Computed values

We ran DFT-r2SCAN on Ti4Ir5Cu (space group P4/mmm, no. 123) and found that its mean Bader basin volume (Ti) is 8.7 Å³, its mean Bader basin volume (Ir) is 20.0 Å³ and its mean Bader basin volume (Cu) is 10.5 Å³.

When NaLiOsBr6 (space group P-31c, no. 163) is calculated with r²SCAN+rVV10, the mean Bader basin volume (Na) is 9.5 Å³, the mean Bader basin volume (Li) is 3.7 Å³, the mean Bader basin volume (Os) is 15.5 Å³ and the mean Bader basin volume (Br) is 35.0 Å³.

We ran r²SCAN+U on BaLa4Cr4TiO15 (space group Cmmm, no. 65) and found that its mean Bader basin volume (Ba) is 20.0 Å³, its mean Bader basin volume (La) is 17.6 Å³, its mean Bader basin volume (Cr) is 7.1 Å³, its mean Bader basin volume (Ti) is 6.5 Å³ and its mean Bader basin volume (O) is 11.4 Å³.

When Ti2Zn17 (space group R-3m) is calculated with DFT-r2SCAN, the mean Bader basin volume (Ti) is 13.5 Å³ and the mean Bader basin volume (Zn) is 14.5 Å³.

We ran r²SCAN+rVV10 on C16H12Mn3N2O16 (space group P-1) and found that its mean Bader basin volume (N) is 11.8 Å³, its mean Bader basin volume (H) is 3.1 Å³, its mean Bader basin volume (Mn) is 10.1 Å³, its mean Bader basin volume (C) is 7.1 Å³ and its mean Bader basin volume (O) is 16.1 Å³.

When Ir2NbGa (space group I4/mmm, no. 139) is calculated with DFT-r2SCAN, the mean Bader basin volume (Ir) is 18.4 Å³, the mean Bader basin volume (Nb) is 11.8 Å³ and the mean Bader basin volume (Ga) is 11.4 Å³.

When TiPdPt (space group Pnma) is calculated with DFT-r2SCAN, the mean Bader basin volume (Ti) is 9.3 Å³, the mean Bader basin volume (Pd) is 16.7 Å³ and the mean Bader basin volume (Pt) is 19.6 Å³.

We ran r²SCAN+rVV10 on C18H36B20Cu2 (space group P-1, no. 2) and found that its mean Bader basin volume (Cu) is 15.6 Å³, its mean Bader basin volume (B) is 5.9 Å³, its mean Bader basin volume (C) is 10.6 Å³ and its mean Bader basin volume (H) is 9.2 Å³.

When Ag2GaAlO4 (space group I-4, no. 82) is calculated with DFT-r2SCAN, the mean Bader basin volume (Ag) is 18.7 Å³, the mean Bader basin volume (Ga) is 8.3 Å³, the mean Bader basin volume (Al) is 3.5 Å³ and the mean Bader basin volume (O) is 13.8 Å³.

When Ba2Pd4ZnGe3 (space group P-4m2, no. 115) is calculated with DFT-r2SCAN, the mean Bader basin volume (Ba) is 24.5 Å³, the mean Bader basin volume (Pd) is 21.7 Å³, the mean Bader basin volume (Zn) is 15.7 Å³ and the mean Bader basin volume (Ge) is 19.5 Å³.

We ran DFT-r2SCAN on CaRh2Ge2 (space group P4/nmm, no. 129) and found that its mean Bader basin volume (Ca) is 13.3 Å³, its mean Bader basin volume (Rh) is 20.9 Å³ and its mean Bader basin volume (Ge) is 17.0 Å³.

We ran r²SCAN+rVV10 on Cs3Ce2YSe6 (space group C2/m, no. 12) and found that its mean Bader basin volume (Cs) is 38.1 Å³, its mean Bader basin volume (Ce) is 21.6 Å³, its mean Bader basin volume (Y) is 15.7 Å³ and its mean Bader basin volume (Se) is 39.0 Å³.

When Hf3Zr2Al (space group Cmmm, no. 65) is calculated with DFT-r2SCAN, the mean Bader basin volume (Hf) is 22.1 Å³, the mean Bader basin volume (Zr) is 19.6 Å³ and the mean Bader basin volume (Al) is 22.8 Å³.

We ran r²SCAN+U on Cu3GeO4 (space group I-42m, no. 121) and found that its mean Bader basin volume (Cu) is 12.3 Å³, its mean Bader basin volume (Ge) is 7.7 Å³ and its mean Bader basin volume (O) is 12.4 Å³.

When NdPtSi (space group I41md) is calculated with DFT-r2SCAN, the mean Bader basin volume (Nd) is 19.3 Å³, the mean Bader basin volume (Pt) is 27.2 Å³ and the mean Bader basin volume (Si) is 17.4 Å³.

When Tl2OsBr4Cl2 (space group C2/m, no. 12) is calculated with r²SCAN+rVV10, the mean Bader basin volume (Tl) is 29.8 Å³, the mean Bader basin volume (Os) is 14.6 Å³, the mean Bader basin volume (Br) is 31.0 Å³ and the mean Bader basin volume (Cl) is 26.6 Å³.

When LiPaSnSe4 (space group Imma, no. 74) is calculated with r²SCAN+rVV10, the mean Bader basin volume (Li) is 4.4 Å³, the mean Bader basin volume (Pa) is 20.3 Å³, the mean Bader basin volume (Sn) is 22.8 Å³ and the mean Bader basin volume (Se) is 38.4 Å³.

When LiAm2O3 (space group Immm) is calculated with DFT-r2SCAN, the mean Bader basin volume (Li) is 3.1 Å³, the mean Bader basin volume (Am) is 18.8 Å³ and the mean Bader basin volume (O) is 13.2 Å³.

We ran DFT-r2SCAN on Fr2PtH6 (space group Fm-3m, no. 225) and found that its mean Bader basin volume (Fr) is 44.8 Å³, its mean Bader basin volume (Pt) is 21.1 Å³ and its mean Bader basin volume (H) is 10.7 Å³.

We ran r²SCAN+rVV10 on Y8P3Te4S (space group R-3m, no. 166) and found that its mean Bader basin volume (Y) is 16.0 Å³, its mean Bader basin volume (P) is 31.3 Å³, its mean Bader basin volume (Te) is 39.1 Å³ and its mean Bader basin volume (S) is 28.6 Å³.

When YMgAuZn (space group F-43m, no. 216) is calculated with DFT-r2SCAN, the mean Bader basin volume (Y) is 15.4 Å³, the mean Bader basin volume (Mg) is 6.7 Å³, the mean Bader basin volume (Au) is 33.6 Å³ and the mean Bader basin volume (Zn) is 24.4 Å³.

When ScMn11B (space group P1, no. 1) is calculated with DFT-r2SCAN, the mean Bader basin volume (Sc) is 11.8 Å³, the mean Bader basin volume (Mn) is 14.3 Å³ and the mean Bader basin volume (B) is 13.1 Å³.

We ran DFT-r2SCAN on Ag3Ga3Sn (space group P6_3/mmc, no. 194) and found that its mean Bader basin volume (Ag) is 19.3 Å³, its mean Bader basin volume (Ga) is 18.9 Å³ and its mean Bader basin volume (Sn) is 23.2 Å³.

We ran r²SCAN+U on NiGaBO4 (space group Cmcm, no. 63) and found that its mean Bader basin volume (Ni) is 8.5 Å³, its mean Bader basin volume (Ga) is 8.2 Å³, its mean Bader basin volume (B) is 1.2 Å³ and its mean Bader basin volume (O) is 11.1 Å³.

When Zr3Ir2PtZn3 (space group P-62m, no. 189) is calculated with DFT-r2SCAN, the mean Bader basin volume (Zr) is 13.6 Å³, the mean Bader basin volume (Ir) is 24.3 Å³, the mean Bader basin volume (Pt) is 22.7 Å³ and the mean Bader basin volume (Zn) is 14.0 Å³.

When Zr5Ta (space group Cm) is calculated with DFT-r2SCAN, the mean Bader basin volume (Zr) is 21.1 Å³ and the mean Bader basin volume (Ta) is 28.3 Å³.

We ran DFT-r2SCAN on Y6Pt5Cu (space group Immm, no. 71) and found that its mean Bader basin volume (Y) is 14.7 Å³, its mean Bader basin volume (Pt) is 28.7 Å³ and its mean Bader basin volume (Cu) is 21.4 Å³.

We ran DFT-r2SCAN on Cr5C2 (space group C2/c, no. 15) and found that its mean Bader basin volume (Cr) is 9.7 Å³ and its mean Bader basin volume (C) is 9.6 Å³.

We ran DFT-r2SCAN on SrPdCuSb2 (space group I-4m2, no. 119) and found that its mean Bader basin volume (Sr) is 19.9 Å³, its mean Bader basin volume (Pd) is 22.3 Å³, its mean Bader basin volume (Cu) is 16.4 Å³ and its mean Bader basin volume (Sb) is 28.9 Å³.

We ran DFT-r2SCAN on Heusler Ni2ZnGe and found that its mean Bader basin volume (Ni) is 11.4 Å³, its mean Bader basin volume (Zn) is 10.5 Å³ and its mean Bader basin volume (Ge) is 13.8 Å³.

When SrMg5Ge3 (space group Cmcm, no. 63) is calculated with DFT-r2SCAN, the mean Bader basin volume (Sr) is 22.6 Å³, the mean Bader basin volume (Mg) is 7.3 Å³ and the mean Bader basin volume (Ge) is 49.3 Å³.

When Ti2AlSb3 (space group P-4m2) is calculated with DFT-r2SCAN, the mean Bader basin volume (Ti) is 11.8 Å³, the mean Bader basin volume (Al) is 12.9 Å³ and the mean Bader basin volume (Sb) is 28.5 Å³.